Lu1 Mn2 Si2 (I4/mmm) by r²SCAN (remark: other calculations of this phase find no net moment) -> net moment 4.50 μB/formula unit
melilite-type Ca2BeSi2O7 by r²SCAN -> net moment 0.00 μB/formula unit
RbAgTa2O6 (Fm-3m) by r²SCAN -> net moment 0.00 μB/formula unit
Ni2 Se1 Zr1 (P6_3/mmc) by PBE -> net moment 0.00 μB/formula unit
Fe6 Ge1 Tl1 (P4/mmm) by r2SCAN+rVV10 (remark: another spin order may be lower) -> net moment 15.62 μB/formula unit
C2 Ge1 Mn6 Zn1 (P4/mmm) by PBE (remark: another spin order may be lower) -> net moment 8.25 μB/formula unit
In2 Ir1 Zr6 (P-62m) by r²SCAN (remark: the magnetic order is undecided) -> net moment 1.07 μB/formula unit
Ni9 Sn4 Te8 (P6_3/mmc) by LDA -> net moment 0.00 μB/formula unit
Ca1 Mn3 O7 (R-3) by PBE+U (remark: another spin order may be lower) -> net moment 9.00 μB/formula unit
Ti2AlC MAX phase (P6_3/mmc) by PBE+D3 -> net moment 0.00 μB/formula unit
CsMgF3 (Pm-3m) by r²SCAN -> net moment 0.00 μB/formula unit
Hg2 In1 Li1 (P4/mmm) by r2SCAN+rVV10 -> net moment 0.00 μB/formula unit